Computed values

formula  symmetry  system  theory  remark  result  expt.
Mg3Hf2ZrN6  C2/m  -  r2SCAN meta-GGA  -  E_above_hull 13 meV/atom; cohesive energy per atom 6.00 eV atom⁻¹; calculated density 7.41 g/cm³; energy of formation including the spin-orbit interaction -1.642 eV atom⁻¹  -
C14H14Cl2FeN3O3  P-1  -  r2SCAN+rVV10  -  density-of-states mass of conduction electrons 14 m0; effective density of states in the conduction band at 300 K 1.4e+21 cm⁻³; energy difference from the first conduction band to the next with the same spin 0.14 eV; m*_DOS,h 20 m0; Nv at 300 K 2.2e+21 cm⁻³; VB1–VB2 splitting in the spin channel of the VBM 0.32 eV  -
CrPt2Si3  Pmc2_1  -  r2SCAN meta-GGA  -  electric field gradient (EFG) Vzz at chromium nuclei -3.59 ×10²¹ V/m²; electric field gradient asymmetry η at the chromium nucleus 0.49; magnitude of the Cr quadrupole coupling constant 13.0 MHz; highest nuclear quadrupole resonance frequency of chromium 6.76 MHz  -
CuIrF6  P-1  absolute temperature 300 K  r2SCAN meta-GGA  -  a-axis κph within one 100 nm crystallite 4.5 W m⁻¹ K⁻¹; lattice thermal conductivity along the b axis within a single 100 nm grain 2.6 W m⁻¹ K⁻¹; phonon thermal conductivity in the c direction inside one 100 nm grain 5.5 W m⁻¹ K⁻¹  -
Ca3Sn  P63/m  -  r2SCAN meta-GGA  -  second-order elastic constant C11 40.3 GPa; second-order elastic constant C12 10.5 GPa; second-order elastic constant C13 20.3 GPa; second-order elastic constant C33 67.0 GPa; second-order elastic constant C44 26.0 GPa  -
amorphous In62Ge18Sn13Zn7 oxide  -  -  r2SCAN+rVV10  a learned potential made the glass  mass density (ρ) 6.36 g/cm³  -
AgPbSeF  P4/nmm  (100) surface, 12.3 Å film  r2SCAN+SOC  -  surface EA 3.49 eV  -
Ba3Sr3P3ICl2  Cm  (001) biaxial strain, ε = -3.6%  HSE12  -  lowest zone-center optical phonon frequency (negative if imaginary) 58.69 cm⁻¹  -
Nb2IrPt5  I4/mmm  -  HSE12s  -  lowest zone-center optical phonon frequency (negative if imaginary) 61.38 cm⁻¹  -
Cd3ZnSe3Te  Cm  +1.5% strain applied along the [100] axis  Stillinger-Weber (force field)  -  lowest zone-center optical phonon frequency (negative if imaginary) 65.34 cm⁻¹  -
YAgAl2  Cmcm  -  r2SCAN meta-GGA  -  imaginary dielectric function ε2 (interband only) at 0.5 eV 16; imaginary dielectric function ε2 (interband only) at 0.75 eV 35; imaginary dielectric function ε2 (interband only) at 1 eV 33; imaginary dielectric function ε2 (interband only) at 1.25 eV 24; imaginary dielectric function ε2 (interband only) at 1.5 eV 23; imaginary dielectric function ε2 (interband only) at 2 eV 26  -
Cu2ZnSiTe4  I-4  -  HSEsol  -  atomic volume 26.0 Å^3/atom  -
BaO  F-43m  -  DFT (PBEsol)  -  lattice parameter a 5.895 angstrom; calculated density 4.972 g/cm³; average nearest-neighbor distance ⟨dNN⟩ 2.553 angstrom; mean bond length at the O site for 4-fold coordination 2.553 angstrom  BaO (Fm-3m): density = 5.992 g/cm³
Mg4Ag5  Immm  -  r2SCAN meta-GGA  -  enthalpy of formation -0.14 eV atom⁻¹  -
Ba2Mg4Cu2ZnCd  P4mm  -  PET-OMat-S (machine-learned potential)  -  enthalpy of formation -0.12 eV atom⁻¹  -
Sc2HfRh9  P4/mmm  -  r2SCAN meta-GGA  -  number of 3d electrons per scandium atom in filled states 1.8; scandium 3d band centre (filled states only, Fermi level at zero) -2.53 eV; number of 5d electrons per hafnium atom in filled states 2.8; hafnium 5d band centre (filled states only, Fermi level at zero) -3.06 eV; number of 4d electrons per rhodium atom in filled states 8.3; rhodium 4d band centre (filled states only, Fermi level at zero) -2.57 eV  -
CaRhGe2  Cmcm  -  r2SCAN meta-GGA  -  imaginary dielectric function ε2 (interband only) at 0.5 eV 39; imaginary dielectric function ε2 (interband only) at 0.75 eV 35; imaginary dielectric function ε2 (interband only) at 1 eV 29; imaginary dielectric function ε2 (interband only) at 1.25 eV 19; imaginary dielectric function ε2 (interband only) at 1.5 eV 15; imaginary dielectric function ε2 (interband only) at 2 eV 9.5  -
Hf2ZnAl5  Pbam  -  RPBE  -  E_ads(H) from RPBE -0.363 eV  -
AuSn  I4/mmm  -  r2SCAN meta-GGA  -  L* value 92; CIELAB a* 0.00; CIELAB yellow-blue coordinate b* -2; chroma (C*ab) 2  -
KFeMo2O8  P-3m1  -  HSE06 hybrid DFT  -  lattice parameter a 5.686 angstrom; c 7.267 angstrom; calculated density 3.385 g/cm³; average nearest-neighbor distance ⟨dNN⟩ 1.862 angstrom; shortest interatomic contact 1.705 angstrom  KFeMo2O8 (P-3c1): density = 3.48 g/cm³ (X-ray density)
C6H2N10O10  P2_1/c  -  HSE06 hybrid DFT  -  theoretical smallest direct band-gap energy Eg,dir 3.80 eV; theoretical band gap with SOC 3.80 eV  -
Y4N2Te3  C2/m  (010) surface, 6.1 Å film  AM05  doubtful: it includes the strain energy of another functional's geometry  surface energy σ 0.94 J/m²  -
SrPd4In2  I4/mcm  -  r2SCAN meta-GGA  -  number of 4d electrons per palladium atom in filled states 9.4; palladium 4d band centre (filled states only, Fermi level at zero) -2.84 eV; number of 5s electrons per indium atom in filled states 1.2; indium 5s band centre (filled states only, Fermi level at zero) -5.99 eV; number of 5p electrons per indium atom in filled states 2.1; indium 5p band centre (filled states only, Fermi level at zero) -2.93 eV  -
β-NaFeO2-type lithium thiogallate  -  -  DD-r2SCANH with spin-orbit coupling  -  offset of the lowest direct gap above the band gap computed with DD-r²SCANH 0.00 eV  -
GaPO3Se  P1  -  r2SCAN meta-GGA  -  largest linear electro-optic coefficient 2.87 pm/V; (n³r)_max 15.1 pm/V; maximum n³r/ε with ε along the applied field 2.76 pm/V  -
FeRh5Pt2  I4/mmm  -  r2SCAN meta-GGA  -  number of 3d electrons per iron atom in filled states 6.4; iron 3d band centre (filled states only, Fermi level at zero) -3.57 eV; number of 4d electrons per rhodium atom in filled states 8.2; rhodium 4d band centre (filled states only, Fermi level at zero) -2.81 eV; number of 5d electrons per platinum atom in filled states 8.9; platinum 5d band centre (filled states only, Fermi level at zero) -3.72 eV  -
EuMoO4Cl  P-1  -  r2SCAN shifted to the HSE06 gap  -  theoretical optical absorption onset relative to Eg 0.01 eV; E_onset (direct absorption, α = 10/μm) 2.13 eV; direct optical absorption coefficient α at λ = 589 nm 0.00 per μm; limiting efficiency of a 0.5-micrometre-thick solar cell based on the direct absorption spectrum 20.3 %  -
ordered RbBr0.8Cl0.2  I4/mmm  -  r2SCAN+rVV10  -  electron effective mass m* 0.40 m0  -
CrMoSi4C6  P3m1  -  HSE06 hybrid DFT  -  enthalpy of formation 0.11 eV atom⁻¹  -
LaLuTe3  P2_1/m  -  r2SCAN+rVV10  -  theoretical smallest direct band-gap energy Eg,dir 0.57 eV  -
In2AlF9  P321  -  r2SCAN meta-GGA  -  density-of-states mass of conduction electrons 0.53 m0; effective density of states in the conduction band at 300 K 9.6e+18 cm⁻³; energy of the next conduction band above the lowest one 3.14 eV; mh* 4.5 m0; m*_DOS,h 13 m0; Nv at 300 K 1.2e+21 cm⁻³  -
CoThCl6  P2_1/c  -  r2SCAN+U+rVV10  -  atomic volume 25.8 Å^3/atom  -